Computed values

When double perovskite Ba2CoMoO6 is calculated with r2SCAN+U, the volume of the unit cell (40 atoms) is 532.4 Å³ and the volume per atom is 13.31 Å³. We ran LDA on ordered Cd0.5Zn0.5S (P-4m2, #115) and found that its unit cell volume is 83.86 Å³, its number of atoms in the cell is 4 and its volume per atom is 20.96 Å³. When Rh6In2C (Fm-3m) is calculated with r²SCAN, the unit cell volume (36 atoms) is 509.4 Å³ and the volume per atom is 14.15 Å³. We ran r²SCAN on Al2 Mn1 O2 Ru3 Zr6 (Imm2, #44) and found that its conventional cell volume (56 atoms) is 878.6 Å³. We ran r2SCAN+D4 on Ga1 Ge3 Te1 (R-3m, #166) and found that its unit cell volume (hexagonal axes, 30 atoms) is 770.4 Å³. We ran r2SCAN+rVV10+SOC on Ba1 Bi2 S4 (R-3m, #166) and found that its conventional cell volume (hexagonal axes) is 582.7 Å³ and its number of formula units Z is 3. When Al1 Ca1 In1 Mg5 (C2/c, #15) is calculated with r²SCAN, the unit cell volume is 753.5 Å³ and the number of atoms in the cell is 32. When Cl4 O1 Re1 (P21/c, #14) is calculated with r2SCAN+rVV10, the cell volume V (Z = 8) is 1137 Å³. When Ge1 Si7 W4 (P4mm, #99) is calculated with r²SCAN, the volume of the unit cell is 163.4 Å³ and the number of formula units Z is 1. We ran r2SCAN+U on Ga1 In1 O6 V2 (Pna21, #33) and found that its unit cell volume (40 atoms) is 450.4 Å³. We ran r²SCAN on C1 Mn3 P1 (Cmcm, #63) and found that its volume of the unit cell is 219.8 Å³ and its number of formula units Z is 4. We ran MACE-MPA-0 (machine-learned potential) on WRh2 (I4/mmm) and found that its unit cell volume (Z = 2) is 89.18 Å³ and its volume per atom is 14.86 Å³. When Fe1 Ni3 (R-3m, #166) is calculated with PET-OMat-S (machine-learned potential), the volume of the unit cell (hexagonal axes, 12 atoms) is 131.7 Å³. We ran GGA-PBEsol on Ag1 Co2 Ni3 Sn2 (Pm, #6) and found that its unit-cell volume (8 atoms) is 106.4 Å³. We ran r²SCAN on Sc3Ni8Pt (R3m) and found that its cell volume V (hexagonal axes) is 468.4 Å³ and its number of atoms in the cell is 36. When Dy2 O2 Se1 (P-3m1, #164) is calculated with HSE, the volume of the conventional unit cell (Z = 1) is 86.85 Å³ and the volume per atom is 17.37 Å³.